GGA-PBEsol run on monoclinic AlGaRb2S4 (Pm), m/n superlattice, m = 2, n = 2 (remark: doubtful) finished: reciprocal of the direction-averaged inverse hole effective mass = 2.011 mₑ